In2GeS (R-3m) / DFT (PBEsol) / unit cell volume (hexagonal axes, 12 atoms): 265.1 Å³ / volume per atom: 22.09 Å³
As4 In8 N1 Sb3 (R3m, No. 160) / DFT (PBEsol) / unit cell volume (hexagonal axes, 48 atoms): 1385 Å³
Au1 La1 (Pm3̄m, No. 221) / r2SCAN+rVV10 / cell volume (2 atoms): 52.83 Å³ / volume per atom: 26.41 Å³
Br1 C12 Ca3 F1 (P3m1, No. 156) / r2SCAN+rVV10 / volume of the unit cell: 215.9 Å³ / number of formula units Z: 1 / volume per atom: 12.70 Å³
Au2 Lu1 (I4/mmm, No. 139) / OFR2 / cell volume V (Z = 2): 116.3 Å³ / volume per atom: 19.38 Å³
Cd1 Zn1 (Pm3̄m, No. 221) / TM / unit cell volume: 34.89 Å³ / number of formula units Z: 1
Sc2SnC (R-3m) / DFT (PBEsol) / unit-cell volume (hexagonal axes): 213.6 Å³ / number of atoms in the cell: 12 / volume per atom: 17.80 Å³
Ir2 Mo5 Ta1 (P4̄m2, No. 115) / r2SCAN meta-GGA / cell volume V: 124.8 Å³ / number of atoms in the cell: 8 / volume per atom: 15.60 Å³
As1 In1 / DFT (PBE) / unit-cell volume: 236.9 Å³ / number of atoms in the cell: 8 / volume per atom: 29.62 Å³
AlB2-type TiB₂ / DFT (PBEsol) / volume of the unit cell: 25.15 Å³ / number of formula units Z: 1
WVN2 (P4/mmm) / DFT (PBE) (remark: doubtful) / volume of the conventional unit cell (4 atoms): 38.39 Å³
Cl7 Fr1 W1 (P1̄, No. 2) / r2SCAN meta-GGA / cell volume (Z = 8): 2465 Å³